Within DFT-HSE06, a H-on-O substitution (HO) in amorphous O-Al (40 at.% Al, balance O) (remark: this method missed its lab check; a learned potential made the glass; only 2 of 6 sites gave a value) is found to have a standard deviation over sites of the vertical charge transition level above the VBM, charge 0 to -1 of 0.35 eV.
Interstitial Co in amorphous La2O3 was studied in DFT-HSE06 (remark: this method missed its lab check; a learned potential made the glass), where its standard deviation over sites of the vertical charge transition level above the VBM, charge +3 to +2 equals 0.17 eV, its standard deviation over sites of the vertical charge transition level above the VBM, charge +2 to +3 equals 0.20 eV, its standard deviation over sites of the vertical charge transition level above the VBM, charge +1 to +2 equals 0.48 eV and its standard deviation over sites of the vertical charge transition level above the VBM, charge 0 to +1 equals 0.23 eV.